r2SCAN+D4 predicts that NH4GeBr3 in R3m, No. 160 has a volume of the unit cell (hexagonal axes) of 534.9 Å³ and a number of atoms in the cell of 27.
PET-OMAD-S+D3(BJ) (machine-learned potential) predicts that Al2S2Se in Imm2, No. 44 has a volume of the conventional unit cell of 210.9 Å³ and a number of formula units Z of 2.
r2SCAN gives Zr2N2Se in P-3m1, No. 164 a cell volume V of 76.75 Å³, a number of atoms in the cell of 5 and a volume per atom of 15.35 Å³.
r2SCAN predicts that monoclinic Gd2O3 has a volume of the unit cell of 433.8 Å³, a number of atoms in the cell of 30 and a volume per atom of 14.46 Å³.
PBEsol gives Ag2TeO3 in P2_1/c, No. 14 a unit-cell volume of 350.3 Å³ and a number of atoms in the cell of 24.
PBEsol predicts that ZrCuAuZn in F-43m has a cell volume (Z = 4) of 255.8 Å³ and a volume per atom of 15.99 Å³.
mBEEF predicts that RuNi3Al4 in P4/mmm, No. 123 has a cell volume of 95.89 Å³, a number of atoms in the cell of 8 and a volume per atom of 11.99 Å³.
PBE gives Hf2Ge in I4/mcm, No. 140 a unit cell volume of 235.6 Å³, a number of atoms in the cell of 12 and a volume per atom of 19.63 Å³.
r2SCAN+rVV10 gives MoWO4Cl4 in Pm, No. 6 a unit cell volume of 236.7 Å³, a number of atoms in the cell of 10 and a volume per atom of 23.67 Å³.
MACE-MPA-0 (machine-learned potential) predicts that LiPdAgIn in F-43m has a unit cell volume of 273.9 Å³ and a number of formula units Z of 4.
r2SCAN predicts that HfZr2Ni2Pd2Sb4 in Pm has a unit cell volume (Z = 1) of 219.2 Å³.
HSE06 predicts that WRu2Ni in P4/mmm has a unit cell volume (4 atoms) of 52.45 Å³.